First-principles data

Q: What does r²SCAN give for Cr/ZnSe(110)?
A: The energy per unit interface area is 1.57 J/m².

Q: What does r²SCAN give for monoclinic H1 O4 Ra5 (No. 12)?
A: The plasma frequency ωp is 2.51 eV, the RMS Fermi velocity is 4.70 ×10⁵ m/s, the ρ0 × λ is 37.8 ×10⁻¹⁶ Ω m², the smallest principal plasma frequency is 2.23 eV, the plasma frequency along the direction where it is highest is 2.78 eV and the ρλ along the most favorable axis is 31.5 ×10⁻¹⁶ Ω m².

Q: What does r²SCAN give for cubic Al1 Co1 Hf1 Rh1 (No. 216)?
A: The 3p orbital population per Al atom (occupied states) is 2.4 and the band center ε_3p − EF of occupied Al states is -3.44 eV.

Q: What does r2SCAN with HSE06 band edges give for a film of largely disordered MgZn on a-Al2O3 (remark: a learned potential made the glass; doubtful)?
A: The Schottky barrier height for holes is 4.799 eV.

Task: estimate the r²SCAN result for Hf2CuZn (Amm2).
Answer: reflectance at a wavelength of 450 nm 42 %, reflectance at a wavelength of 550 nm 47 %, reflectance at a wavelength of 633 nm 54 % and reflectance at a wavelength of 650 nm 54 %

Q: What does r²SCAN give for trigonal Au6 Ca2 Ga1 (No. 164)?
A: The L* value is 88, the CIELAB a* is 0.00, the CIELAB b* is 5 and the CIELAB chroma C* is 5.

Task: estimate the HSE06 result for orthorhombic Ge1 Hg2 O4(111) (No. 70) (Hg-terminated, with O beneath, from the bulk band edges).
Answer: CBM depth below vacuum 5.19 eV

Task: estimate the r²SCAN result for trigonal Ca1 Nb1 O6 V1 (No. 163).
Answer: EFG Vzz (Ca) -0.74 ×10²¹ V/m², ηQ(Ca) 0.00, magnitude of the Ca quadrupole coupling constant 0.727 MHz, maximum calcium nuclear quadrupole resonance (NQR) frequency 0.156 MHz, EFG Vzz (Nb) 2.92 ×10²¹ V/m² and ηQ(Nb) 0.00